First-principles data

- ScW2C3 (space group P63/mmc), (20-21) surface: r²SCAN surface energy γ 2.98 J/m^2
- Sc2Pt3Si5 (space group Cmc21, orthorhombic): r²SCAN real part of the dielectric function at 633 nm 12, ε2 at 633 nm 22
- Sr2PdScO6 (space group P21/c): r²SCAN root-mean-square displacement of scandium atoms along a at 298 K 0.065 Å, square root of the b-axis mean-square displacement of Sc at 298 K 0.065 Å, u_rms of Sc along c at 298 K 0.065 Å, root-mean-square displacement of oxygen atoms along a at 298 K 0.090 Å, square root of the b-axis mean-square displacement of O at 298 K 0.095 Å, u_rms of O along c at 298 K 0.091 Å
- Hf3Rh (space group P4/mmm): r²SCAN DOS at EF with SOC 0.92 per eV per atom, atomisation energy per atom including spin-orbit effects 6.29 eV per atom